Calculated properties

DFT (r2SCAN) predicts that ZrNb3C4 (R-3m) has an absorption of a small sphere in water (400 to 700 nm) of 17 μm²/μm³ and an absorption of a small sphere in water (700 to 1350 nm) of 8.0 μm²/μm³.
DFT (r2SCAN) gives tetragonal NbOScZr2 (#123) an absorption of a small sphere in water (400 to 700 nm) of 16 μm²/μm³ and an absorption of a small sphere in water (700 to 1350 nm) of 4.5 μm²/μm³.
DFT (r2SCAN) gives TiPd3Zn2 (P4/mmm) an absorption of a small sphere in water (400 to 700 nm) of 16 μm²/μm³ and an absorption of a small sphere in water (700 to 1350 nm) of 4.8 μm²/μm³.
DFT (r2SCAN) gives Mg5Au2Ga (Pbam) an absorption of a small sphere in water (400 to 700 nm) of 10 μm²/μm³ and an absorption of a small sphere in water (700 to 1350 nm) of 2.0 μm²/μm³.
r2SCAN+rVV10 predicts that La5BiSb4 (R-3m) has an absorption of a small sphere in water (400 to 700 nm) of 11 μm²/μm³ and an absorption of a small sphere in water (700 to 1350 nm) of 4.9 μm²/μm³.
DFT (r2SCAN) predicts that tetragonal GeLaPt3 (#99) has an absorption of a small sphere in water (400 to 700 nm) of 17 μm²/μm³ and an absorption of a small sphere in water (700 to 1350 nm) of 4.4 μm²/μm³.
DFT (r2SCAN) gives Fe3Pt (Pmmm) an absorption of a small sphere in water (400 to 700 nm) of 14 μm²/μm³ and an absorption of a small sphere in water (700 to 1350 nm) of 5.1 μm²/μm³.
DFT (r2SCAN) gives orthorhombic BaGa2Rh2 (#70) an absorption of a small sphere in water (400 to 700 nm) of 20 μm²/μm³ and an absorption of a small sphere in water (700 to 1350 nm) of 5.2 μm²/μm³.
DFT (r2SCAN) predicts that NaPd3H2 (Cmmm) has an absorption of a small sphere in water (400 to 700 nm) of 24 μm²/μm³ and an absorption of a small sphere in water (700 to 1350 nm) of 7.6 μm²/μm³.
DFT (r2SCAN) gives HfCrFe (Imma) an absorption of a small sphere in water (400 to 700 nm) of 11 μm²/μm³ and an absorption of a small sphere in water (700 to 1350 nm) of 3.5 μm²/μm³.
DFT (r2SCAN) gives rhombohedral CoGe4Pd (#166) an absorption of a small sphere in water (400 to 700 nm) of 13 μm²/μm³ and an absorption of a small sphere in water (700 to 1350 nm) of 4.7 μm²/μm³.
r2SCAN+rVV10 predicts that Y6C2Bi3 (I4/mmm) has an absorption of a small sphere in water (400 to 700 nm) of 10 μm²/μm³ and an absorption of a small sphere in water (700 to 1350 nm) of 5.6 μm²/μm³.
DFT (r2SCAN) gives Sr2ScRh4As3 (P-4m2) an absorption of a small sphere in water (400 to 700 nm) of 15 μm²/μm³ and an absorption of a small sphere in water (700 to 1350 nm) of 7.3 μm²/μm³.
DFT (r2SCAN) predicts that MgIr2 (P63/mmc) has an absorption of a small sphere in water (400 to 700 nm) of 11 μm²/μm³ and an absorption of a small sphere in water (700 to 1350 nm) of 3.3 μm²/μm³.
DFT (r2SCAN) gives tetragonal GaNi2Si (#123) an absorption of a small sphere in water (400 to 700 nm) of 18 μm²/μm³ and an absorption of a small sphere in water (700 to 1350 nm) of 6.4 μm²/μm³.
DFT (r2SCAN) gives rhombohedral Pd3SiZn3 (#166) an absorption of a small sphere in water (400 to 700 nm) of 33 μm²/μm³ and an absorption of a small sphere in water (700 to 1350 nm) of 3.3 μm²/μm³.
DFT (r2SCAN) gives tetragonal Al2Ni2Y (#139) an absorption of a small sphere in water (400 to 700 nm) of 25 μm²/μm³ and an absorption of a small sphere in water (700 to 1350 nm) of 5.8 μm²/μm³.
r2SCAN+rVV10 predicts that tetragonal PdPrSb2 (#129) has an absorption of a small sphere in water (400 to 700 nm) of 20 μm²/μm³ and an absorption of a small sphere in water (700 to 1350 nm) of 5.5 μm²/μm³.
DFT (r2SCAN) predicts that La2Rh3In (R-3m) has an absorption of a small sphere in water (400 to 700 nm) of 13 μm²/μm³ and an absorption of a small sphere in water (700 to 1350 nm) of 4.2 μm²/μm³.
DFT (r2SCAN) gives tetragonal Ga5Hf2 (#127) an absorption of a small sphere in water (400 to 700 nm) of 12 μm²/μm³ and an absorption of a small sphere in water (700 to 1350 nm) of 4.0 μm²/μm³.
DFT (r2SCAN) gives Sr2Pt4Ga3P (P-4m2) an absorption of a small sphere in water (400 to 700 nm) of 24 μm²/μm³ and an absorption of a small sphere in water (700 to 1350 nm) of 4.6 μm²/μm³.
r2SCAN+rVV10 gives Hg2GaCl (P21/m) an absorption of a small sphere in water (400 to 700 nm) of 12 μm²/μm³ and an absorption of a small sphere in water (700 to 1350 nm) of 6.0 μm²/μm³.
r2SCAN+rVV10 gives monoclinic In2Sc3Se6 (#12) an absorption of a small sphere in water (400 to 700 nm) of 7.0 μm²/μm³ and an absorption of a small sphere in water (700 to 1350 nm) of 2.1 μm²/μm³.
r2SCAN+rVV10 predicts that monoclinic BiPSi (#9) has an absorption of a small sphere in water (400 to 700 nm) of 10 μm²/μm³ and an absorption of a small sphere in water (700 to 1350 nm) of 11 μm²/μm³.
DFT (r2SCAN) gives rhombohedral CuFeZn2 (#166) an absorption of a small sphere in water (400 to 700 nm) of 16 μm²/μm³ and an absorption of a small sphere in water (700 to 1350 nm) of 3.4 μm²/μm³.
DFT (r2SCAN) predicts that ZrNbRu2 (P4/mmm) has an absorption of a small sphere in water (400 to 700 nm) of 7.8 μm²/μm³ and an absorption of a small sphere in water (700 to 1350 nm) of 5.4 μm²/μm³.
DFT (r2SCAN) predicts that orthorhombic IrMoNb6 (#38) has an absorption of a small sphere in water (400 to 700 nm) of 11 μm²/μm³ and an absorption of a small sphere in water (700 to 1350 nm) of 2.9 μm²/μm³.
DFT (r2SCAN) gives monoclinic Ba3Pt2Zn4 (#12) an absorption of a small sphere in water (400 to 700 nm) of 27 μm²/μm³ and an absorption of a small sphere in water (700 to 1350 nm) of 8.3 μm²/μm³.
DFT (r2SCAN) predicts that hexagonal Al3CuPd2Zr3 (#189) has an absorption of a small sphere in water (400 to 700 nm) of 15 μm²/μm³ and an absorption of a small sphere in water (700 to 1350 nm) of 3.9 μm²/μm³.
r2SCAN+rVV10 predicts that rhombohedral Ge2Te3 (#166) has an absorption of a small sphere in water (400 to 700 nm) of 9.2 μm²/μm³ and an absorption of a small sphere in water (700 to 1350 nm) of 6.7 μm²/μm³.
DFT (r2SCAN) gives cubic Ce6GeMg23 (#225) an absorption of a small sphere in water (400 to 700 nm) of 16 μm²/μm³ and an absorption of a small sphere in water (700 to 1350 nm) of 4.5 μm²/μm³.
DFT (r2SCAN) predicts that orthorhombic S6SrY4 (#63) has an absorption of a small sphere in water (400 to 700 nm) of 7.7 μm²/μm³ and an absorption of a small sphere in water (700 to 1350 nm) of 23 μm²/μm³.